Compound & Space group & Functional & Result & measured \\
\hline
Li₂CrCl₄ & C2/c, No. 15 & r²SCAN+U & ρ_calc 2.40 g cm⁻³; formation energy ΔE_cp relative to the most competing phases -1 meV/atom & - \\
BaCuTeF & P4/nmm, No. 129 & r²SCAN+rVV10 & ρ_calc 6.40 g cm⁻³; formation energy ΔE_cp relative to the most competing phases -30 meV/atom; atomisation energy per atom 4.60 eV/atom & - \\
Sn2SeBr2 & C2/m & r²SCAN+rVV10 & ρ_calc 5.11 g cm⁻³; formation energy ΔE_cp relative to the most competing phases 41 meV/atom; atomisation energy per atom 3.17 eV/atom & - \\
BiSnBr2 & P21/m & r²SCAN+rVV10 & ρ_calc 5.96 g cm⁻³; atomisation energy per atom 2.82 eV/atom & - \\
SrFeN₂ & I4̄2d, No. 122 & r²SCAN & ρ_calc 5.21 g cm⁻³; formation energy ΔE_cp relative to the most competing phases 78 meV/atom; atomisation energy per atom 4.49 eV/atom; DOS(E_F) 0.34 per eV per atom & - \\
LaCdAl₂ & Cmcm, No. 63 & r²SCAN & ρ_calc 5.28 g cm⁻³; atomisation energy per atom 3.50 eV/atom; DOS(E_F) 0.35 per eV per atom & - \\
Cu₃InS₄ & P4̄m2, No. 115 & GGA-PBEsol & ρ_calc 4.80 g cm⁻³; DOS(E_F) 0.46 per eV per atom & - \\
NaBa₃N & P6₃/mmc, No. 194 & r²SCAN+rVV10 & ρ_calc 3.49 g cm⁻³; formation energy ΔE_cp relative to the most competing phases -23 meV/atom; atomisation energy per atom 2.94 eV/atom; DOS(E_F) 0.68 per eV per atom & - \\
BaPt₂Ge₂ & P4/nmm, No. 129 & r²SCAN+rVV10 & ρ_calc 10.84 g cm⁻³; formation energy ΔE_cp relative to the most competing phases 24 meV/atom; atomisation energy per atom 5.33 eV/atom; DOS(E_F) 0.46 per eV per atom & - \\
Fe₃Pb & Pm3̄m, No. 221 & r²SCAN & ρ_calc 10.47 g cm⁻³; formation energy ΔE_cp relative to the most competing phases 363 meV/atom; atomisation energy per atom 3.84 eV/atom; DOS(E_F) 0.47 per eV per atom & - \\
Na2RuSbO6 & C2/m & r²SCAN & ρ_calc 5.30 g cm⁻³; formation energy ΔE_cp relative to the most competing phases 58 meV/atom; atomisation energy per atom 4.35 eV/atom & - \\
Na₃WO₃N & Pmn2₁, No. 31 & r²SCAN+rVV10 & ρ_calc 4.22 g cm⁻³; formation energy ΔE_cp relative to the most competing phases 15 meV/atom; atomisation energy per atom 4.93 eV/atom & - \\
BaIn₂SiS₆ & Cc, No. 9 & r²SCAN+rVV10 & ρ_calc 3.81 g cm⁻³; formation energy ΔE_cp relative to the most competing phases 47 meV/atom; atomisation energy per atom 4.21 eV/atom & - \\
In₂CrGeO₈ & Amm2, No. 38 & GGA-PBE & ρ_calc 4.79 g cm⁻³; formation energy ΔE_cp relative to the most competing phases 25 meV/atom; atomisation energy per atom 4.70 eV/atom & - \\
NiP₄ & Pc, No. 7 & r²SCAN & ρ_calc 3.74 g cm⁻³; formation energy ΔE_cp relative to the most competing phases 84 meV/atom; atomisation energy per atom 3.82 eV/atom & - \\
Gd₂Fe₉Al₈ & R3̄m, No. 166 & r²SCAN & ρ_calc 6.14 g cm⁻³; formation energy ΔE_cp relative to the most competing phases 12 meV/atom; atomisation energy per atom 4.46 eV/atom; DOS(E_F) 0.39 per eV per atom & - \\
AuCl & P2₁/m, No. 11 & r²SCAN+rVV10 & ρ_calc 7.98 g cm⁻³; formation energy ΔE_cp relative to the most competing phases 41 meV/atom; atomisation energy per atom 2.84 eV/atom & AuCl (I41/amd): cohesive energy 2.73 eV per atom (heats of formation); AuCl (tetragonal, I41/amd): density 7.81 g/cm³ \\
Na₂Tl₂SiTe₄ & C2/c, No. 15 & r²SCAN+rVV10 & ρ_calc 5.65 g cm⁻³; atomisation energy per atom 2.97 eV/atom & - \\
InSb & P6₃/mmc, No. 194 & r²SCAN & ρ_calc 6.89 g cm⁻³; atomisation energy per atom 2.49 eV/atom; DOS(E_F) 0.48 per eV per atom & InSb (cubic, F-43m): density 5.789 g/cm³ (single crystal, 298 K); InSb (zincblende, F-43m): cohesive energy 2.8 eV per atom \\
LiTi₂S₄ & P3m1, No. 156 & r²SCAN+rVV10 & ρ_calc 3.16 g cm⁻³; formation energy ΔE_cp relative to the most competing phases 25 meV/atom; atomisation energy per atom 4.98 eV/atom; DOS(E_F) 0.48 per eV per atom & - \\
TlLuSe₂ & R3̄m, No. 166 & GGA-PBE & ρ_calc 7.81 g cm⁻³; formation energy ΔE_cp relative to the most competing phases -60 meV/atom; atomisation energy per atom 4.19 eV/atom & - \\
ScAlN₂ & R3̄m, No. 166 & GGA-PBEsol & ρ_calc 4.252 g cm⁻³; mean nearest-neighbour distance 2.111 Å; a-axis lattice constant 3.033 Å; c 14.70 Å; average distance from the Al site to its 6 nearest neighbors 2.084 Å & - \\
tetragonal Sr₂MgWO₆ & - & GGA-PBE & ρ_calc 6.26 g cm⁻³; formation energy ΔE_cp relative to the most competing phases -38 meV/atom; atomisation energy per atom 5.94 eV/atom & - \\
Li₂TcBr₆ & C2/m, No. 12 & r²SCAN+rVV10 & ρ_calc 4.37 g cm⁻³; atomisation energy per atom 3.07 eV/atom; DOS(E_F) 0.188 per eV per atom & - \\